{"compound": "Ti₆GeSi₂", "space_group": "P-62m", "method": "DFT-r2SCAN", "modulus of elasticity in shear [GPa]": 85.5, "elastic modulus [GPa]": 214, "Poisson's coefficient ν": 0.25, "theoretical density [g/cm³]": 4.84, "bulk modulus B [GPa]": 144, "universal elastic anisotropy index": 0.24}
{"compound": "Zr₄BN", "space_group": "Imma", "method": "DFT-r2SCAN", "modulus of elasticity in shear [GPa]": 63.4, "elastic modulus [GPa]": 163, "Poisson's coefficient ν": 0.28, "theoretical density [g/cm³]": 6.12, "bulk modulus B [GPa]": 125, "universal elastic anisotropy index": 1.4}
{"compound": "LaWBO₆", "space_group": "P2₁", "method": "DFT-r2SCAN", "modulus of elasticity in shear [GPa]": 40, "elastic modulus [GPa]": 106}
{"compound": "ZrSiSb₂", "space_group": "Pm", "method": "DFT-r2SCAN", "modulus of elasticity in shear [GPa]": 61.0, "elastic modulus [GPa]": 149, "Poisson's coefficient ν": 0.22, "theoretical density [g/cm³]": 6.70, "bulk modulus B [GPa]": 88.5, "universal elastic anisotropy index": 0.53}